formula, symmetry, case, functional, remark, result
orthorhombic Ba1 S5 Sn2, Pccn, -, r²SCAN+rVV10, -, average second-order on-site IFC of Ba atoms 57 N/m; average second-order on-site IFC of Sn atoms 202 N/m; average second-order on-site IFC of S atoms 116 N/m
monoclinic Br1 Ca1 H1 O1, C2/m, -, r²SCAN+rVV10, -, effective hole mass parallel to b 0.62 m_e; hole effective mass at 8° from [101] 3.0 m_e; hole effective mass at 20° from [10−1] 12 m_e
rhombohedral Al3 B1 N5 Sc1, R3m, -, HSE06+BSE, -, E_B of the lowest-lying direct exciton 0.754 eV; lowest bright exciton energy 3.486 eV; refractive index at 589 nm including excitonic effects 2.300
rhombohedral Br1 Li4 N1, R-3m, -, r²SCAN, -, E_hull 9 meV/atom; E_coh per atom 2.96 eV/atom; calculated density 2.47 g/cm^3
trigonal N2 Sr1 Zn2, P-3m1, -, HSE06 + spin-orbit coupling, -, electrical conductivity per relaxation time σ/τ of the undoped material at 900 K 0.00021 ×10¹⁸ per Ω m s
FrK2H3, P-3m1, -, GGA-PBEsol, without LO-TO splitting, ω_max(Γ) 750 1/cm
Pm-3m Cu3Au(100) on P-3m1 HfS2(0001), -, -, r²SCAN+rVV10 with HSE06 band edges, this method failed a lab check: a barrier's change between two metals on one substrate, n-type Schottky barrier 0.23 eV; p-type Schottky barrier 1.61 eV
cubic Bi1 P3 Sc4, Pm-3m, -, MACE-MPA-0 (machine-learned potential), -, incompressibility 84 GPa
tetragonal Fe1 Hf1 Pd6, P4/mmm, (001) in-plane biaxial strain of -2.4%, LDA, -, magnetic moment per atom 0.5 μ_B/atom
triclinic C16H13ClFN3O2S, P-1, -, HSE06, -, theoretical direct gap E_g^dir 2.61 eV; theoretical E_g (with SOC) 2.61 eV
orthorhombic Cd1 P1 Sb1 Sn1, I2_12_12_1, mobile holes (h⁺), r²SCAN + spin-orbit coupling, "The undoped crystal's own electrons and holes change the coefficient by 10 μV/K or more up to 10¹⁸ per cm³ at 300 K, up to 10¹⁹ at 600 K and up to 10²⁰ at 900 K, and the second set's often at heavier doping and lower temperature too. Those values, of which some even have their sign reversed, hang on the gap, and on giving electrons and holes the same relaxation time. r2SCAN usually makes a gap too narrow. HSE06 gives these bands a gap of 0.28 eV", maximum power factor per unit relaxation time (PF/τ) at 300 K 5.3 ×10¹⁰ W/(m K² s); maximum power factor per unit relaxation time (PF/τ) at 600 K 21 ×10¹⁰ W/(m K² s); maximum power factor per unit relaxation time (PF/τ) at 900 K 42 ×10¹⁰ W/(m K² s)
Pnma SrNbO3(100) on F-43m CdTe(110), -, -, r²SCAN+rVV10, -, smallest cross-interface atomic separation 2.83 angstrom; dipole potential step across the interface -2.31 eV
rhombohedral Hg2 Mg2 S3 Se1, R3m, (11-20) in-plane biaxial strain of -2%, GGA-PBEsol, -, V/N 24 Å³ per atom
InGaZnO4, P2/m, "Sn on Ga's site next to W on In's site, an ordered alloy", HSE06, Sn_Ga–W_In(+4) can rearrange into a lower defect; Sn_Ga–W_In(+4) may not be converged; shallow levels aren't counted, highest stable q 4 e
tetragonal Co1 Mg30 Mn1 O32, P4/mmm, -, r²SCAN+U, -, effective mass of holes in the a–b plane 27 m_e; hole effective mass along the c axis 1.8 m_e
interface between a-Ga0.8Ho0.2O1.5 and GaN, -, -, r²SCAN with hybrid band edges, a learned potential made the glass; 4f levels left out, VBO (barrier for holes from GaN into Ga0.8Ho0.2O1.5) 1.311 eV